{"compound": "Cd2GeSiP4", "space_group": "I-4", "system": "cadmium-site samarium (Sm(Cd)), 2c (0, 0.5, 0.25)", "method": "r2SCAN with HSE06 band edges", "number of unpaired spins in the +1 charge state (4f electrons not counted)": 0.00, "number of unpaired spins in the 0 charge state (4f electrons not counted)": 1, "number of unpaired spins in the -1 charge state (4f electrons not counted)": 0.00}
{"compound": "ErMoO4Cl", "space_group": "C2/m", "system": "Zr on Er's site", "method": "r2SCAN with HSE06 band edges", "remark": "further charges may be stable", "number of unpaired spins in the +1 charge state (4f electrons not counted)": 0.00, "number of unpaired spins in the 0 charge state (4f electrons not counted)": 1}